Calculated properties

Calculations on a (11-1) slab of ZnPdF5 (#15) (Zn termination above 2 F) with r²SCAN yield an energy of occupied surface states above the valence band maximum of 0.63 eV and a tensile surface stress τ averaged over in-plane directions of -0.8 N/m.